{"formula": "monoclinic C6H8N2O4", "sg": "P21/c, no. 14", "xc": "r²SCAN+rVV10", "cell volume V (40 atoms) [Å³]": 372.4, "volume per atom [Å³]": 9.310}
{"formula": "tetragonal HfMoO4", "sg": "P4/mmm, no. 123", "xc": "MACE-MPA-0 (machine-learned potential)", "remark": "not the ground state", "cell volume V (Z = 1) [Å³]": 65.39, "volume per atom [Å³]": 10.90}
{"formula": "monoclinic Cs4Co2Se3SF2", "sg": "Cm, no. 8", "xc": "HSE06", "cell volume V [Å³]": 572.4, "number of formula units Z": 2}
{"formula": "PdSe6I2", "sg": "P-1", "xc": "PET-OMat-S+D3(BJ) (machine-learned potential)", "remark": "doubtful: it relaxed to a cell whose proportions differ from the given one's by over 8%", "cell volume V (9 atoms) [Å³]": 246.1}
{"formula": "Cs2Pb2O3", "sg": "R-3m", "xc": "r²SCAN+rVV10", "cell volume V (hexagonal axes, Z = 3) [Å³]": 553.8}
{"formula": "Ba2Zn6Ga3", "sg": "P-62m", "xc": "r2SCAN", "cell volume V (Z = 1) [Å³]": 241.2}
{"formula": "MgGa2SnN4", "sg": "Pmn21", "xc": "r²SCAN+rVV10", "cell volume V [Å³]": 199.8, "number of atoms in the cell": 16}
{"formula": "trigonal K3Sb2Cl9", "sg": "P321, no. 150", "xc": "PBEsol", "cell volume V (Z = 1) [Å³]": 448.3}
{"formula": "triclinic Ba8W7N24S", "sg": "P1, no. 1", "xc": "HSE06", "cell volume V [Å³]": 667.2, "number of formula units Z": 1}
{"formula": "orthorhombic Ag2TaSbO6", "sg": "Pbca, no. 61", "xc": "r²SCAN+rVV10", "cell volume V [Å³]": 1017, "number of atoms in the cell": 80}
{"formula": "rhombohedral CoNi4Si10", "sg": "R-3m, no. 166", "xc": "GFN1-xTB (tight binding)", "cell volume V (hexagonal axes) [Å³]": 658.7, "number of formula units Z": 3}
{"formula": "rhombohedral LiSbO3", "sg": "R-3, no. 148", "xc": "r2SCAN", "cell volume V (hexagonal axes, Z = 6) [Å³]": 339.6}
{"formula": "trigonal Cd2Mg2S3Te", "sg": "P3m1, no. 156", "xc": "LDA", "cell volume V [Å³]": 198.1, "number of formula units Z": 1, "volume per atom [Å³]": 24.77}
{"formula": "Zn3Be2Se5", "sg": "C2", "xc": "HSE06", "cell volume V (20 atoms) [Å³]": 409.8}
{"formula": "tetragonal Pd4Au5", "sg": "I4/mmm, no. 139", "xc": "r²SCAN+D3(BJ)-ATM", "cell volume V [Å³]": 291.1, "number of atoms in the cell": 18}
{"formula": "orthorhombic Sr3Al2N4", "sg": "Pnna, no. 52", "xc": "r2SCAN", "cell volume V [Å³]": 563.4, "number of atoms in the cell": 36}
{"formula": "tetragonal Mg6ZnMnO8", "sg": "P4/mmm, no. 123", "xc": "HSE06", "cell volume V (16 atoms) [Å³]": 153.3}
{"formula": "trigonal Cu4Mg5S7", "sg": "P-3m1, no. 164", "xc": "r2SCAN", "cell volume V (Z = 1) [Å³]": 259.5}
{"formula": "FeB2", "sg": "Pmmn", "xc": "LDA", "cell volume V [Å³]": 43.89, "number of formula units Z": 2}
{"formula": "orthorhombic YNbO4", "sg": "Cmmm, no. 65", "xc": "SevenNet-0 (machine-learned potential)", "cell volume V (Z = 2) [Å³]": 166.1, "volume per atom [Å³]": 13.84}
{"formula": "Pd7PtIn4", "sg": "P-1", "xc": "HSEsol", "cell volume V (12 atoms) [Å³]": 192.4}
{"formula": "monoclinic Fe3CoPt2Ni6", "sg": "Pm, no. 6", "xc": "PBEsol", "cell volume V [Å³]": 137.4, "number of formula units Z": 1}
{"formula": "tetragonal FeCoNi2Al4", "sg": "P4/mmm, no. 123", "xc": "r2SCAN", "cell volume V (Z = 1) [Å³]": 95.44}
{"formula": "NiPt", "sg": "Pm-3m", "xc": "revPBE", "cell volume V (2 atoms) [Å³]": 27.13, "volume per atom [Å³]": 13.57}